hexagonal CsHgBr3 (P63mc) by PBEsol => cell volume 345.3 Å³, number of formula units Z 2
NaBaSnBiO6 (F-43m) by PBE => cell volume V 589.4 Å³, number of atoms in the cell 40
cubic F2Pb (Fm-3m) by PET-OMAD-S (machine-learned potential) => unit cell volume 205.3 Å³, number of formula units Z 4
monoclinic Sc4AlInN6 (Cm) by PBE => cell volume (24 atoms) 270.4 Å³
monoclinic SnGeSi3 (Cm) by PET-OMat-S (machine-learned potential) => volume of the conventional unit cell 475.4 Å³, number of formula units Z 4, volume per atom 23.77 Å³
Rb4MnNi3F12 (R-3m) by PBE+U => unit cell volume (hexagonal axes, 60 atoms) 937.8 Å³, volume per atom 15.63 Å³
monoclinic TaTe2 (C2/m) by PET-OMat-S (machine-learned potential) => unit cell volume 506.6 Å³, number of formula units Z 6
tetragonal TaNb5Si4 (P4/m) by PET-OMat-S (machine-learned potential) => volume of the conventional unit cell (10 atoms) 160.5 Å³
rhombohedral RbBiS2 (R3m) by PBEsol+D3(BJ) => unit cell volume (hexagonal axes) 323.2 Å³, number of formula units Z 3
tetragonal Ta5W4Mo (P4/mmm) by rev-vdW-DF2 => volume of the conventional unit cell 167.0 Å³, number of atoms in the cell 10
orthorhombic ErRuSn (Pnma) by PBE => cell volume 251.6 Å³, number of atoms in the cell 12
tetragonal LaYLu2O6 (P4/mmm) by MACE-MPA-0 (machine-learned potential) => cell volume (Z = 1) 148.9 Å³
PtMnO2 (P4/mmm) by PBE => unit cell volume 46.94 Å³, number of formula units Z 1, volume per atom 11.74 Å³
trigonal RuCo8Ni (P3m1) by PET-OMat-S (machine-learned potential) => cell volume V (10 atoms) 112.2 Å³, volume per atom 11.22 Å³
orthorhombic AgInS2 by r2SCAN => conventional cell volume 393.8 Å³, number of atoms in the cell 16
trigonal HfZr2S6 (P-3m1) by LDA => volume of the unit cell (Z = 1) 160.9 Å³